First-principles data

Q: What does MACE-MPA-0 (machine-learned potential) give for AgScOS [P3m1]?
A: The volume of the conventional unit cell is 73.87 Å³, the number of atoms in the cell is 4 and the volume per atom is 18.47 Å³.

Task: estimate the vdW-DF2 result for cubic TlMnCl<sub>3</sub>.
Answer: volume of the conventional unit cell (Z = 1) 134.9 Å³

Q: What does r²SCAN+U give for YMnGaO5 [Pbam]?
A: The volume of the conventional unit cell is 349.1 Å³ and the number of atoms in the cell is 32.

Task: estimate the GGA-PBE result for K2BaOsO6 [Pc].
Answer: volume of the conventional unit cell (Z = 2) 337.6 Å³ and volume per atom 16.88 Å³

Q: What does r²SCAN give for cubic Laves phase YbAl<sub>2</sub>?
A: The volume of the conventional unit cell is 479.3 Å³, the number of formula units Z is 8 and the volume per atom is 19.97 Å³.

Task: estimate the GGA-PBEsol result for SrGaGeH [P3m1].
Answer: volume of the conventional unit cell (4 atoms) 74.31 Å³ and volume per atom 18.58 Å³

Task: estimate the r²SCAN result for Z phase (TaCrN).
Answer: volume of the conventional unit cell 66.15 Å³ and number of formula units Z 2

Q: What does r²SCAN+rVV10 give for Mo<sub>3</sub>SnS<sub>7</sub>Te [P3m1]?
A: The volume of the conventional unit cell is 239.8 Å³ and the number of atoms in the cell is 12.